DFT results

Q: What does HSE06 + spin-orbit coupling give for Bi<sub>2</sub>O<sub>6</sub>PdZn [R3, rhombohedral]?
A: The intrinsic carrier concentration at 900 K is 6.9e+15 cm⁻³.

Q: What does r2SCAN + spin-orbit coupling give for Ag<sub>3</sub>BO<sub>3</sub> (silver(I) orthoborate) [R-3c, rhombohedral] (remark: The undoped crystal's own electrons and holes change the coefficient by 10 μV/K or more up to 10¹⁸ per cm³ at 900 K, and the second set's often at heavier doping and lower temperature too. Those values hang on the gap, and on giving electrons and holes the same relaxation time. r2SCAN usually makes a gap too narrow. HSE06 gives these bands a gap of 2.20 eV)?
A: The intrinsic carrier concentration at 900 K is 2e+17 cm⁻³.

Task: estimate the HSE06 + spin-orbit coupling result for Al<sub>5</sub>P<sub>3</sub>Se<sub>3</sub> [Pmm2, orthorhombic].
Answer: intrinsic carrier concentration at 900 K 2.7e+15 cm⁻³

Task: estimate the r2SCAN + spin-orbit coupling result for HgSe<sub>4</sub>SnTl<sub>2</sub> [I-42m, tetragonal] (remark: The undoped crystal's own electrons and holes change the coefficient by 10 μV/K or more up to 10¹⁹ per cm³ at 900 K, and the second set's often at heavier doping and lower temperature too. Those values hang on the gap, and on giving electrons and holes the same relaxation time. r2SCAN usually makes a gap too narrow. HSE06 gives these bands a gap of 0.91 eV).
Answer: intrinsic carrier concentration at 600 K 3.5e+16 cm⁻³ and intrinsic carrier concentration at 900 K 7.8e+17 cm⁻³

Q: What does HSE06 + spin-orbit coupling give for WGe<sub>2</sub> (tungsten digermanide) [Pnma, orthorhombic]?
A: The intrinsic carrier concentration at room temperature is 2.4e+20 cm⁻³, the intrinsic carrier concentration at 600 K is 2.8e+20 cm⁻³ and the intrinsic carrier concentration at 900 K is 3.3e+20 cm⁻³.

Q: What does r2SCAN + spin-orbit coupling give for O<sub>6</sub>PdPt<sub>2</sub>Sr [Cmmm, orthorhombic] (remark: The undoped crystal's own electrons and holes change the coefficient by 10 μV/K or more up to 10¹⁸ per cm³ at 300 K, up to 10²⁰ at 600 K and up to 10²⁰ at 900 K, and the second set's often at heavier doping and lower temperature too. Those values hang on the gap, and on giving electrons and holes the same relaxation time. r2SCAN usually makes a gap too narrow. HSE06 gives these bands a gap of 1.67 eV)?
A: The intrinsic carrier concentration at room temperature is 8.3e+16 cm⁻³, the intrinsic carrier concentration at 600 K is 1e+19 cm⁻³ and the intrinsic carrier concentration at 900 K is 6.5e+19 cm⁻³.

Q: What does r2SCAN + spin-orbit coupling give for AgInSSe [Cc, monoclinic] (remark: The undoped crystal's own electrons and holes change the coefficient by 10 μV/K or more up to 10¹⁹ per cm³ at 900 K, and the second set's often at heavier doping and lower temperature too. Those values, of which some even have their sign reversed, hang on the gap, and on giving electrons and holes the same relaxation time. r2SCAN usually makes a gap too narrow. HSE06 gives these bands a gap of 1.22 eV)?
A: The intrinsic carrier concentration at 600 K is 3e+16 cm⁻³ and the intrinsic carrier concentration at 900 K is 5.6e+17 cm⁻³.

Q: What does r2SCAN + spin-orbit coupling give for CuGaSe<sub>3</sub>Zn [Cm, monoclinic] (remark: The undoped crystal's own electrons and holes change the coefficient by 10 μV/K or more up to 10¹⁸ per cm³ at 600 K and up to 10¹⁹ at 900 K, and the second set's often at heavier doping and lower temperature too. Those values, of which some even have their sign reversed, hang on the gap, and on giving electrons and holes the same relaxation time. r2SCAN usually makes a gap too narrow. HSE06 gives these bands a gap of 1.17 eV)?
A: The intrinsic carrier concentration at room temperature is 1.7e+15 cm⁻³, the intrinsic carrier concentration at 600 K is 3.2e+17 cm⁻³ and the intrinsic carrier concentration at 900 K is 2.4e+18 cm⁻³.

Task: estimate the r2SCAN + spin-orbit coupling result for In<sub>3</sub>Ru [P4<sub>2</sub>/mnm, tetragonal] (remark: The undoped crystal's own electrons and holes change the coefficient by 10 μV/K or more up to 10¹⁹ per cm³ at 600 K and up to 10²⁰ at 900 K, and the second set's often at heavier doping and lower temperature too. Those values hang on the gap, and on giving electrons and holes the same relaxation time. HSE06 gives these bands a gap of 0.56 eV).
Answer: intrinsic carrier concentration at room temperature 2.5e+16 cm⁻³, intrinsic carrier concentration at 600 K 4.7e+18 cm⁻³ and intrinsic carrier concentration at 900 K 3.9e+19 cm⁻³

Q: What does r2SCAN + spin-orbit coupling give for Cu<sub>2</sub>SSe<sub>3</sub>SnZn [P1, triclinic] (remark: The undoped crystal's own electrons and holes change the coefficient by 10 μV/K or more up to 10¹⁸ per cm³ at 300 K, up to 10¹⁹ at 600 K and up to 10²⁰ at 900 K, and the second set's often at heavier doping and lower temperature too. Those values, of which some even have their sign reversed, hang on the gap, and on giving electrons and holes the same relaxation time. r2SCAN usually makes a gap too narrow. HSE06 gives these bands a gap of 0.86 eV)?
A: The intrinsic carrier concentration at room temperature is 9.8e+16 cm⁻³, the intrinsic carrier concentration at 600 K is 2e+18 cm⁻³ and the intrinsic carrier concentration at 900 K is 9.7e+18 cm⁻³.

Task: estimate the r2SCAN + spin-orbit coupling result for O<sub>6</sub>Pb<sub>3</sub>Ti [Cmc2<sub>1</sub>, orthorhombic] (remark: The undoped crystal's own electrons and holes change the coefficient by 10 μV/K or more up to 10¹⁸ per cm³ at 900 K, and the second set's often at heavier doping and lower temperature too. Those values hang on the gap, and on giving electrons and holes the same relaxation time. r2SCAN usually makes a gap too narrow. HSE06 gives these bands a gap of 1.93 eV).
Answer: intrinsic carrier concentration at 900 K 7.8e+16 cm⁻³

Task: estimate the r2SCAN + spin-orbit coupling result for tungstenite (tungsten(IV) sulfide) [P6<sub>3</sub>/mmc, hexagonal] (remark: The undoped crystal's own electrons and holes change the coefficient by 10 μV/K or more up to 10¹⁸ per cm³ at 900 K, and the second set's often at heavier doping and lower temperature too. Those values hang on the gap, and on giving electrons and holes the same relaxation time. r2SCAN usually makes a gap too narrow. HSE06 gives these bands a gap of 1.60 eV).
Answer: intrinsic carrier concentration at 600 K 1.3e+15 cm⁻³ and intrinsic carrier concentration at 900 K 1.1e+17 cm⁻³

Task: estimate the HSE06 + spin-orbit coupling result for AgBi<sub>2</sub>O<sub>6</sub>Rh [R3, rhombohedral].
Answer: intrinsic carrier concentration at 600 K 9.9e+16 cm⁻³ and intrinsic carrier concentration at 900 K 3e+18 cm⁻³

Q: What does HSE06 + spin-orbit coupling give for AuCuGa<sub>2</sub>S<sub>4</sub> [I-4, tetragonal]?
A: The intrinsic carrier concentration at 900 K is 2.1e+15 cm⁻³.

Task: estimate the r2SCAN + spin-orbit coupling result for B<sub>2</sub>Ru<sub>5</sub>Ta<sub>3</sub> [P4/mbm, tetragonal] (remark: The undoped crystal's own electrons and holes change the coefficient by 10 μV/K or more up to 10²¹ per cm³ at 300 K, up to 10²¹ at 600 K and up to 10²¹ at 900 K, and the second set's often at heavier doping and lower temperature too. Those values, of which some even have their sign reversed, hang on the overlap, and on giving electrons and holes the same relaxation time. r2SCAN can close a real gap. HSE06 gives these bands no gap).
Answer: intrinsic carrier concentration at room temperature 5.2e+21 cm⁻³, intrinsic carrier concentration at 600 K 5.2e+21 cm⁻³ and intrinsic carrier concentration at 900 K 5.3e+21 cm⁻³

Q: What does r2SCAN + spin-orbit coupling give for tetradymite-type Sb<sub>2</sub>SeTe<sub>2</sub> (remark: The undoped crystal's own electrons and holes change the coefficient by 10 μV/K or more up to 10¹⁸ per cm³ at 300 K, up to 10¹⁹ at 600 K and up to 10²⁰ at 900 K, and the second set's often at heavier doping and lower temperature too. Those values hang on the gap, and on giving electrons and holes the same relaxation time. r2SCAN usually makes a gap too narrow. HSE06 gives these bands a gap of 0.03 eV)?
A: The intrinsic carrier concentration at room temperature is 1.6e+17 cm⁻³, the intrinsic carrier concentration at 600 K is 2.1e+18 cm⁻³ and the intrinsic carrier concentration at 900 K is 1e+19 cm⁻³.